Simulation summary

At the r2SCAN level, Ge1 O5 Pu1 Tl1 (P-1, triclinic) shows a hole mass (at 2° from b) of 4.4 m_e and a hole mass (at 18° from the normal to the ab plane) of 18 m_e.

At the r2SCAN level, Sr2PH (P21/c) shows a hole mass (at 14° from [10−1]) of 0.51 m_e, a hole mass (along b) of 0.84 m_e and a hole mass (at 15° from [101]) of 4.3 m_e.

According to r2SCAN, B2 Ge1 Nd2 O8 (Pbcn, orthorhombic) has a hole mass (along b) of 4.0 m_e, a hole mass (along c) of 9.3 m_e and a hole mass (along a) of 23 m_e.

According to r2SCAN, O3 Ru1 Sr1 (P2_1/m, monoclinic) has a hole mass (along b) of 0.89 m_e and a hole mass (along a) of 4.9 m_e.

At the r2SCAN+rVV10 level, C14H15N3 (P-1) shows a hole mass (at 12° from [01−1]) of 2.3 m_e and a hole mass (at 24° from a) of 3.9 m_e.

At the r2SCAN+rVV10 level, C9H10EuN3O9 (P-1, triclinic) shows a hole mass (along c) of 3.6 m_e and a hole mass (at 5° from the normal to the bc plane) of 34 m_e.

According to r2SCAN, Cu3 La8 O16 (P1, triclinic) has a hole mass (at 19° from c) of 2.8 m_e, a hole mass (at 12° from the normal to the ac plane) of 5.7 m_e and a hole mass (at 15° from a) of 10 m_e.

According to r2SCAN+rVV10, Ca1 K2 S4 Th1 (P2/m, monoclinic) has a hole mass (at 18° from [101]) of 1.1 m_e, a hole mass (along b) of 1.9 m_e and a hole mass (at 14° from [10−1]) of 5.5 m_e.

According to r2SCAN+U, BaLaCrTiO6 (Pmma) has a hole mass (along a) of 3.6 m_e and a hole mass (along b) of 4.6 m_e.

At the r2SCAN level, S1 Se2 Zn3 (Cc, monoclinic) shows a hole mass (normal to the ab plane) of 0.51 m_e, a hole mass (along a) of 0.88 m_e and a hole mass (along b) of 0.96 m_e.

According to r2SCAN, O5 Pu1 Sc1 (C2/c, monoclinic) has a hole mass (normal to the bc plane) of 1.0 m_e, a hole mass (along b) of 9.8 m_e and a hole mass (along c) of 13 m_e.

At the r2SCAN+rVV10 level, C5H3AgO3 (P21/c) shows a hole mass (at 2° from the normal to the bc plane) of 1.1 m_e and a hole mass (at 2° from c) of 4.6 m_e.